Q: What does r²SCAN give for Cu3NiSe4 [#215]?
A: The bare plasma frequency ωpl is 2.95 eV, the vF,rms is 2.84 ×10⁵ m/s and the electrical resistivity times electron MFP is 17.6 ×10⁻¹⁶ Ω m².